First-principles data

Calculations on LiMgWF6 (P-31c) with r2SCAN+U yield an absolute value of the spin moment μS at the W site (SOC included) of 1.49 μB.
With r2SCAN, we obtain for Cu6IrO8Br (Fm-3m) an absolute value of the spin moment μS at the Cu site (SOC included) of 0.56 μB.
With r2SCAN, we obtain for Bi2MnPtO8 (Cmmm) an absolute value of the spin moment μS at the Mn site (SOC included) of 2.96 μB.
With r2SCAN, we obtain for WFe3Pt12 (P4/mmm) an absolute value of the spin moment μS at the Fe site (SOC included) of 3.58 μB.
With r2SCAN+rVV10, we obtain for LiCeSb2 (P4/nmm) an absolute value of the spin moment μS at the Ce site (SOC included) of 0.81 μB and a total spin magnetic moment with spin-orbit coupling of 0.74 μB per formula unit.
With r2SCAN, we obtain for Cr2Pt9In (P4/mmm) an absolute value of the spin moment μS at the Cr site (SOC included) of 3.11 μB.
Calculations on NaTlNpCl6 (P-31c) with r2SCAN+U yield an absolute value of the spin moment μS at the Np site (SOC included) of 2.74 μB and a total spin magnetic moment with spin-orbit coupling of 2.87 μB per formula unit.
Calculations on TaCoPd (Cmcm) with r2SCAN yield an absolute value of the spin moment μS at the Co site (SOC included) of 1.31 μB.
With r2SCAN, we obtain for MgAm2(BO3)2 (C2/m) an absolute value of the spin moment μS at the Am site (SOC included) of 6.15 μB and a total spin magnetic moment with spin-orbit coupling of 13.73 μB per formula unit.
Calculations on Ti2NbPt (P4_2/mmc) with r2SCAN yield an absolute value of the spin moment μS at the Ti site (SOC included) of 0.28 μB.
Calculations on Tl2AmP4O12 (I-4) with r2SCAN yield an absolute value of the spin moment μS at the Am site (SOC included) of 6.07 μB and a total spin magnetic moment with spin-orbit coupling of 6.78 μB per formula unit.
With r2SCAN+rVV10, we obtain for Cs2PuI2Br4 (I4/mmm) an absolute value of the spin moment μS at the Pu site (SOC included) of 4.10 μB.
Calculations on CoPd5Pt6 (Immm) with r2SCAN yield an absolute value of the spin moment μS at the Co site (SOC included) of 2.33 μB, an absolute value of the spin moment μS at the Pd site (SOC included) of 0.22 μB, an absolute value of the spin moment μS at the Pt site (SOC included) of 0.26 μB and a total spin magnetic moment with spin-orbit coupling of 4.80 μB per formula unit.
With r2SCAN+rVV10, we obtain for Cs2CuI2Cl4 (I4/mmm) an absolute value of the spin moment μS at the Cu site (SOC included) of 0.52 μB and a total spin magnetic moment with spin-orbit coupling of 1.00 μB per formula unit.
Calculations on Ca3ReO6 (P2_1/c) with r2SCAN yield an absolute value of the spin moment μS at the Re site (SOC included) of 0.39 μB.
Calculations on Gd2YTaO7 (Cmcm) with r2SCAN yield an absolute value of the spin moment μS at the Gd site (SOC included) of 6.80 μB.
With r2SCAN, we obtain for MgCrTeO6 (P-31c) an absolute value of the spin moment μS at the Cr site (SOC included) of 1.99 μB and a total spin magnetic moment with spin-orbit coupling of 2.00 μB per formula unit.
With r2SCAN+U, we obtain for Ce4ThO9 (I-4) an absolute value of the spin moment μS at the Ce site (SOC included) of 0.47 μB and a total spin magnetic moment with spin-orbit coupling of 1.94 μB per formula unit.
With r2SCAN, we obtain for HfMnCo2Ir2Ga2 (P-4m2) an absolute value of the spin moment μS at the Mn site (SOC included) of 3.34 μB, an absolute value of the spin moment μS at the Co site (SOC included) of 1.26 μB and a total spin magnetic moment with spin-orbit coupling of 5.17 μB per formula unit.
Calculations on La2AgSb (P4/mmm) with r2SCAN+rVV10 yield an absolute value of the spin moment μS at the La site (SOC included) of 0.21 μB and a total spin magnetic moment with spin-orbit coupling of 0.83 μB per formula unit.
Calculations on AgMnIO6 (P312) with r2SCAN yield an absolute value of the spin moment μS at the Mn site (SOC included) of 2.51 μB.
Calculations on AcPuO4(OH)2 (P-1) with r2SCAN yield an absolute value of the spin moment μS at the Pu site (SOC included) of 0.92 μB.
Calculations on Fe6Ni2Pt (C2/m) with r2SCAN yield an absolute value of the spin moment μS at the Fe site (SOC included) of 2.97 μB, an absolute value of the spin moment μS at the Ni site (SOC included) of 0.82 μB, an absolute value of the spin moment μS at the Pt site (SOC included) of 0.35 μB and a total spin magnetic moment with spin-orbit coupling of 18.94 μB per formula unit.
Calculations on MgCrPt6 (P4/mmm) with r2SCAN yield an absolute value of the spin moment μS at the Cr site (SOC included) of 3.06 μB.